When Li2CaGeO4 in I-42m is calculated with GGA-PBEsol, the unit cell volume is 172.2 Å³, the number of formula units Z is 2 and the volume per atom is 10.76 Å³.
When La2RhPdB2N2 in P-4m2, tetragonal is calculated with r²SCAN, the unit cell volume (8 atoms) is 113.7 Å³.
When Ta2CO in P3m1, trigonal is calculated with MACE-MPA-0 (machine-learned potential), the unit cell volume (4 atoms) is 53.47 Å³.
When WNi2Cu in Fm-3m is calculated with PET-OMat-S (machine-learned potential), the unit cell volume is 196.3 Å³ and the number of formula units Z is 4.
When Sc4PS4 in I4/m, tetragonal is calculated with SevenNet-0 (machine-learned potential), the unit cell volume (18 atoms) is 359.6 Å³.
We ran r2SCAN+D3(BJ) on C6H6N4O2 in P-1, triclinic and found that its unit cell volume is 323.2 Å³, its number of formula units Z is 2 and its volume per atom is 8.977 Å³.
When NaLuS2 in R-3m, rhombohedral is calculated with r2SCAN+rVV10, the unit cell volume (hexagonal axes, Z = 3) is 255.1 Å³.
When TaRuAs in F-43m, cubic is calculated with r2SCAN+rVV10, the unit cell volume (12 atoms) is 208.5 Å³.
When Cu2ZnSiS4 in Pmn2_1, orthorhombic is calculated with GGA-PBEsol, the unit cell volume is 280.6 Å³ and the number of formula units Z is 2.
When AlBN2 in R3m is calculated with LDA, the unit cell volume (hexagonal axes) is 96.40 Å³ and the number of atoms in the cell is 12.
We ran r²SCAN on CuMgVO4 in Cmcm, orthorhombic and found that its unit cell volume is 307.2 Å³, its number of atoms in the cell is 28 and its volume per atom is 10.97 Å³.
We ran GGA-PBEsol on Mg2ZnTe3 in Cmc2_1, orthorhombic and found that its unit cell volume is 756.9 Å³ and its number of formula units Z is 4.
We ran r²SCAN on Mg4PtAg in C2/m, monoclinic and found that its unit cell volume (12 atoms) is 219.2 Å³ and its volume per atom is 18.27 Å³.
We ran r²SCAN on Ti4Nb2Ge3N3 in C2/c and found that its unit cell volume (48 atoms) is 637.0 Å³.
We ran r²SCAN on AlTaN2 in P6_3/mmc, hexagonal and found that its unit cell volume is 75.28 Å³ and its number of formula units Z is 2.
When NbMoSe4 in P-6m2, hexagonal is calculated with GFN1-xTB (tight binding) (remark: doubtful: it relaxed to a cell whose proportions differ from the given one's by over 8%), the unit cell volume is 112.7 Å³ and the number of formula units Z is 1.
When LaAu2Sn in Fm-3m is calculated with MACE-MPA-0 (machine-learned potential), the unit cell volume (Z = 4) is 384.5 Å³.
We ran optPBE-vdW on Cs2KMoBr6 in Fm-3m, cubic and found that its unit cell volume (40 atoms) is 1501 Å³.
We ran r²SCAN on Cs2AgAuBr5Cl in Fmm2 and found that its unit cell volume (40 atoms) is 1346 Å³ and its volume per atom is 33.64 Å³.
We ran r²SCAN on LaMnC2 in Cc, monoclinic and found that its unit cell volume (Z = 4) is 231.8 Å³.
We ran GGA-PBEsol on PtCoNi6 in P4/mmm, tetragonal and found that its unit cell volume (8 atoms) is 88.29 Å³.
We ran PET-OMat-S (machine-learned potential) on Mn3Co3Ni2N2 in P4mm, tetragonal and found that its unit cell volume (10 atoms) is 107.5 Å³.
When ZnCd3O4 in P-43m, cubic is calculated with PET-OMat-S+D3(BJ) (machine-learned potential), the unit cell volume is 123.2 Å³, the number of formula units Z is 1 and the volume per atom is 15.40 Å³.
We ran GGA-PBEsol on K2VCl3F in Immm, orthorhombic (remark: not the ground state) and found that its unit cell volume is 316.7 Å³ and its number of atoms in the cell is 14.
When Zr2SSe2Te in P3m1 is calculated with rVV10, the unit cell volume (6 atoms) is 161.6 Å³ and the volume per atom is 26.94 Å³.
When pyrochlore Cd2Re2O7 is calculated with revPBE+D3, the unit cell volume (88 atoms) is 1094 Å³.
When CaMgAgCd in F-43m is calculated with r²SCAN, the unit cell volume (16 atoms) is 365.0 Å³.
We ran MS-PBEl on W2Nb2Si7Ge in I4mm, tetragonal and found that its unit cell volume (24 atoms) is 340.1 Å³.
We ran optB86b-vdW on SbSe2 in C2/m, monoclinic and found that its unit cell volume is 649.0 Å³ and its number of atoms in the cell is 24.
We ran SCAN on Cu2TlTe2 in I4/mmm, tetragonal and found that its unit cell volume is 243.6 Å³ and its number of formula units Z is 2.
We ran GGA-PBEsol on CuBiSe2 in R3m and found that its unit cell volume (hexagonal axes) is 310.8 Å³ and its number of formula units Z is 3.
We ran PET-OMat-S (machine-learned potential) on H4NBr in P-43m, cubic and found that its unit cell volume (Z = 1) is 66.31 Å³.